Within r2SCAN+rVV10, half-Heusler ScPtSb [F-43m] is found to have a total magnetic moment per formula unit of 0.00 μB.
Within r2SCAN, MnRuO<sub>4</sub> [I4<sub>1</sub>md] is found to have a total magnetic moment per formula unit of 0.00 μB.
Pb<sub>5</sub>Cu<sub>2</sub>Se<sub>6</sub> [R-3m] was studied in HSE06, where its total magnetic moment per formula unit equals 0.00 μB.
Within r2SCAN+D4, NbSeBr<sub>3</sub> [P6<sub>3</sub>/m] is found to have a total magnetic moment per formula unit of 0.00 μB.
Within OFR2, Ti<sub>2</sub>CrN<sub>3</sub> [I4/mmm] (remark: other calculations of this phase find no net moment) is found to have a total magnetic moment per formula unit of 1.96 μB.
ZrNbFe<sub>2</sub>Ir<sub>2</sub>Ga<sub>2</sub> [P-4m2] was studied in r2SCAN (remark: another spin order may be lower), where its total magnetic moment per formula unit equals 1.06 μB.
Within HSEsol, CuAg<sub>7</sub>In<sub>24</sub>As<sub>16</sub>Se<sub>16</sub> [P-42m] is found to have a total magnetic moment per formula unit of 0.00 μB.
CrMn2Se3 [C2/m] was studied in r2SCAN (remark: another spin order may be lower), where its total magnetic moment per formula unit equals 1.00 μB.
Within PBE, Na<sub>5</sub>LiO<sub>3</sub> [Cmme] is found to have a total magnetic moment per formula unit of 0.00 μB.
SrCo<sub>2</sub>H<sub>6</sub> [Pmma] was studied in r2SCAN, where its total magnetic moment per formula unit equals 0.00 μB.
Within LDA, Mn3Cu2Zn3 [Immm] (remark: another spin order may be lower) is found to have a total magnetic moment per formula unit of 9.70 μB.
Within PBE, 3R-tantalum carbosulfide [R-3m] is found to have a total magnetic moment per formula unit of 0.00 μB.
Cr<sub>3</sub>N<sub>4</sub> [P-3m1] was studied in r2SCAN, where its total magnetic moment per formula unit equals 0.00 μB.
Within r2SCAN+rVV10, BaSn<sub>2</sub>P<sub>2</sub> [R-3m] is found to have a total magnetic moment per formula unit of 0.00 μB.
Within r2SCAN, K<sub>4</sub>Nb<sub>12</sub>O<sub>19</sub> [I4/mmm] is found to have a total magnetic moment per formula unit of 0.00 μB.
Within LDA, CrMnB<sub>8</sub> [C2/m] is found to have a total magnetic moment per formula unit of 0.49 μB.
MgZr8 [Cmcm] was studied in PBEsol, where its total magnetic moment per formula unit equals 0.00 μB.
SrCaS<sub>2</sub> [I4<sub>1</sub>/amd] was studied in r2SCAN, where its total magnetic moment per formula unit equals 0.00 μB.
Within PBE, K<sub>2</sub>Cu<sub>3</sub>Se<sub>3</sub> [P4/nmm] is found to have a total magnetic moment per formula unit of 0.00 μB.
Li3MnNH2 [P4/nmm] was studied in r2SCAN+rVV10, where its total magnetic moment per formula unit equals 0.00 μB.
Within r2SCAN+U, Ni<sub>5</sub>SiO<sub>7</sub> [R3m] is found to have a total magnetic moment per formula unit of 1.00 μB.
Within PBE+D3, Ba<sub>2</sub>GdInSe<sub>5</sub> [Cmc2<sub>1</sub>] (remark: in its own antiferromagnetic order) is found to have a total magnetic moment per formula unit of 0.00 μB.
Li<sub>2</sub>Cr<sub>2</sub>O<sub>7</sub> (lithium bichromate) [Pnma] was studied in r2SCAN+rVV10, where its total magnetic moment per formula unit equals 0.00 μB.
Rb2MnSe2 [Ibam] was studied in r2SCAN+rVV10, where its total magnetic moment per formula unit equals 0.00 μB.